With a search for surface states (r2SCAN), we obtain for HfY2O5 [No. 63] (remark: may differ on a face or cut of like energy) a theoretical in-gap extent of unoccupied surface states below the bulk CBM of 0.07 eV, a theoretical extent of occupied surface states into the band gap of 0.31 eV and a theoretical energy range of the band gap covered by surface states of 0.38 eV.